Calculated properties

tetragonal Ba4SnSb [I41/amd]
functional: DFT (r2SCAN)
bulk elastic modulus: 23 GPa

orthorhombic Ta3InC [Cmcm]
functional: DFT (r2SCAN)
total DOS at the Fermi energy calculated with SOC: 0.33 per eV per atom

hexagonal Ca3Al [P-6m2]
functional: BEEF-vdW
softest optical mode frequency at q = 0 (negative if unstable): 53.80 cm^-1

monoclinic Li3Tb2DyS6 [C2/m]
functional: DFT (r2SCAN)
electron effective mass mn* (density of states): 1.2 mₑ
effective DOS Nc (T = 300 K): 3.2e+19 cm^-3
energy separation to the next conduction band: 0.63 eV
mh: 0.96 mₑ
effective hole mass for density of states calculations: 2.7 mₑ
Nv at room temperature: 1.1e+20 cm^-3